Calculated properties

SnSb₂Se₂Te₂ (R3m, #160)
functional: PBE+D3(BJ)
volume of the conventional unit cell (hexagonal axes, Z = 3): 605.9 Å³

copper(I) ferrite (P1̄, #2)
functional: r2SCAN+U
cell volume V (Z = 12): 626.4 Å³

IrPtAl₂ (Fm3̄m, #225)
functional: HISS
cell volume: 219.8 Å³
number of formula units Z: 4

AlGaN₂ (P3m1, #156)
functional: MACE-MPA-0 (machine-learned potential)
unit cell volume (4 atoms): 44.81 Å³
volume per atom: 11.20 Å³

GeSiO₄ (Cmmm, #65)
functional: DFT-r2SCAN
cell volume: 102.3 Å³
number of atoms in the cell: 12

ZrNiSn (P63mc)
functional: DFT-r2SCAN
volume of the unit cell: 110.9 Å³
number of atoms in the cell: 6

NaGdTi2O6 (Pmn21)
functional: DFT-r2SCAN
unit cell volume (Z = 2): 222.4 Å³
volume per atom: 11.12 Å³

ZrNbC₂ (R3̄m, #166)
functional: MACE-MPA-0 (machine-learned potential)
unit cell volume (hexagonal axes, 12 atoms): 146.3 Å³

ZnAuAg₃ (P1, #1)
functional: DFT-r2SCAN
volume of the unit cell: 250.6 Å³
number of atoms in the cell: 15

MnPd₆Cu (P4/mmm, #123)
functional: DFT-r2SCAN
unit-cell volume (Z = 1): 116.1 Å³

RbBrF₂ (R3̄m, #166)
functional: DFT-HSE06
conventional cell volume (hexagonal axes): 335.6 Å³
number of atoms in the cell: 12

RbZnSb (P6̄m2, #187)
functional: DFT-r2SCAN
unit-cell volume: 101.4 Å³
number of atoms in the cell: 3

ZrOTe (P4/nmm, #129)
functional: LAK
volume of the conventional unit cell (Z = 2): 129.5 Å³

Sc₃Ga₂AlN₆ (Cm, #8)
functional: SevenNet-l3i5+D3(BJ) (machine-learned potential)
unit-cell volume: 247.0 Å³
number of atoms in the cell: 24

ferroelectric caesium dihydrogen phosphate
functional: PET-OMat-S (machine-learned potential)
unit-cell volume: 249.5 Å³
number of formula units Z: 2
volume per atom: 15.59 Å³

Re₂P (Pnma, #62)
functional: r2SCAN0
volume of the conventional unit cell: 160.0 Å³
number of formula units Z: 4

TiSiC₂ (P3m1, #156)
functional: SevenNet-l3i5 (machine-learned potential)
unit cell volume (16 atoms): 188.0 Å³
volume per atom: 11.75 Å³

Ge₂SbGaTe₅ (P3m1, #156)
functional: DFT (LDA)
conventional cell volume: 243.3 Å³
number of atoms in the cell: 9
volume per atom: 27.03 Å³

Pb₅CdSeTe₅ (P3m1, #156)
functional: DFT-PBEsol
conventional cell volume: 376.8 Å³
number of formula units Z: 1

Cd₃ZnS₄ (R3m, #160)
functional: PET-OMat-S (machine-learned potential)
unit-cell volume (hexagonal axes): 591.1 Å³
number of formula units Z: 3

AuInSn₂ (P6̄m2, #187)
functional: MACE-MPA-0 (machine-learned potential)
unit cell volume: 215.8 Å³
number of formula units Z: 2

LaPtNiZn (R3m, #160)
functional: r2SCAN+SOC
unit cell volume (hexagonal axes): 234.9 Å³
number of atoms in the cell: 12

CaAuAs (P63mc)
functional: rSCAN
unit cell volume (6 atoms): 135.2 Å³
volume per atom: 22.53 Å³

TaMoSe₂Te₂ (P3m1, #156)
functional: rev-vdW-DF2
volume of the conventional unit cell: 142.4 Å³
number of atoms in the cell: 6